Computed values

Q: What does r2SCAN+rVV10 give for Ca₃Al₂Sb₄ [C2/c, monoclinic]?
A: The shear modulus G is 24.5 GPa, the elastic modulus is 61.7 GPa, the Poisson's ratio (μ) is 0.26, the ρ_calc is 4.16 g/cm3, the bulk modulus B is 41.1 GPa and the A^U is 0.43.